DFT results

1. Ca2Mg5Si8O22(OH)2 in C2/m: r2SCAN √⟨u²⟩ per Cartesian component for Ca at 298 K 0.087 Å, √⟨u²⟩ per Cartesian component for Mg at 298 K 0.072 Å, √⟨u²⟩ per Cartesian component for H at 298 K 0.162 Å, √⟨u²⟩ per Cartesian component for Si at 298 K 0.063 Å, √⟨u²⟩ per Cartesian component for O at 298 K 0.080 Å
2. V4SiSe4S4 in F-43m: r2SCAN √⟨u²⟩ per Cartesian component for V at 298 K 0.084 Å, √⟨u²⟩ per Cartesian component for Si at 298 K 0.078 Å, √⟨u²⟩ per Cartesian component for Se at 298 K 0.081 Å, √⟨u²⟩ per Cartesian component for S at 298 K 0.088 Å
3. NaI in No. 225: r²SCAN+rVV10 √⟨u²⟩ per Cartesian component for Na at 298 K 0.175 Å, √⟨u²⟩ per Cartesian component for I at 298 K 0.150 Å
4. YLiSe2 in No. 166: r2SCAN √⟨u²⟩ per Cartesian component for Li at 298 K 0.203 Å, √⟨u²⟩ per Cartesian component for Y at 298 K 0.094 Å, √⟨u²⟩ per Cartesian component for Se at 298 K 0.095 Å
5. HoP5 in No. 11: r2SCAN √⟨u²⟩ per Cartesian component for Ho at 298 K 0.078 Å, √⟨u²⟩ per Cartesian component for P at 298 K 0.083 Å
6. TaScLa2O7 in No. 74: r2SCAN √⟨u²⟩ per Cartesian component for La at 298 K 0.085 Å, √⟨u²⟩ per Cartesian component for Sc at 298 K 0.066 Å, √⟨u²⟩ per Cartesian component for Ta at 298 K 0.059 Å, √⟨u²⟩ per Cartesian component for O at 298 K 0.080 Å
7. Cs2ZrI6O18 in No. 148: r2SCAN √⟨u²⟩ per Cartesian component for Cs at 298 K 0.132 Å, √⟨u²⟩ per Cartesian component for Zr at 298 K 0.098 Å, √⟨u²⟩ per Cartesian component for I at 298 K 0.105 Å, √⟨u²⟩ per Cartesian component for O at 298 K 0.143 Å
8. Ba2AgAlS4 in P21/c: r²SCAN+rVV10 √⟨u²⟩ per Cartesian component for Ag at 298 K 0.140 Å, √⟨u²⟩ per Cartesian component for Ba at 298 K 0.114 Å, √⟨u²⟩ per Cartesian component for Al at 298 K 0.097 Å, √⟨u²⟩ per Cartesian component for S at 298 K 0.120 Å
9. Ca2SnO4 in Pbam: r2SCAN √⟨u²⟩ per Cartesian component for Ca at 298 K 0.073 Å, √⟨u²⟩ per Cartesian component for Sn at 298 K 0.058 Å, √⟨u²⟩ per Cartesian component for O at 298 K 0.075 Å
10. BaSeS3 in No. 62: r²SCAN+rVV10 √⟨u²⟩ per Cartesian component for Ba at 298 K 0.120 Å, √⟨u²⟩ per Cartesian component for Se at 298 K 0.105 Å, √⟨u²⟩ per Cartesian component for S at 298 K 0.123 Å
11. ScK5O4 in No. 59: r2SCAN √⟨u²⟩ per Cartesian component for K at 298 K 0.142 Å, √⟨u²⟩ per Cartesian component for Sc at 298 K 0.105 Å, √⟨u²⟩ per Cartesian component for O at 298 K 0.130 Å
12. Ga4In3Sr11 in No. 225: r2SCAN √⟨u²⟩ per Cartesian component for Sr at 298 K 0.138 Å, √⟨u²⟩ per Cartesian component for In at 298 K 0.137 Å, √⟨u²⟩ per Cartesian component for Ga at 298 K 0.122 Å
13. ScYOSe2 in No. 129: r2SCAN √⟨u²⟩ per Cartesian component for Y at 298 K 0.089 Å, √⟨u²⟩ per Cartesian component for Sc at 298 K 0.095 Å, √⟨u²⟩ per Cartesian component for O at 298 K 0.090 Å, √⟨u²⟩ per Cartesian component for Se at 298 K 0.101 Å
14. ZnCaSrSbAs in No. 36: r²SCAN+rVV10 √⟨u²⟩ per Cartesian component for Sr at 298 K 0.108 Å, √⟨u²⟩ per Cartesian component for Ca at 298 K 0.096 Å, √⟨u²⟩ per Cartesian component for Zn at 298 K 0.113 Å, √⟨u²⟩ per Cartesian component for Sb at 298 K 0.094 Å, √⟨u²⟩ per Cartesian component for As at 298 K 0.088 Å
15. YOS in No. 64: r2SCAN √⟨u²⟩ per Cartesian component for Y at 298 K 0.070 Å, √⟨u²⟩ per Cartesian component for O at 298 K 0.078 Å, √⟨u²⟩ per Cartesian component for S at 298 K 0.094 Å
16. La3In5S12 in Ia-3d: r²SCAN+rVV10 √⟨u²⟩ per Cartesian component for La at 298 K 0.099 Å, √⟨u²⟩ per Cartesian component for In at 298 K 0.103 Å, √⟨u²⟩ per Cartesian component for S at 298 K 0.101 Å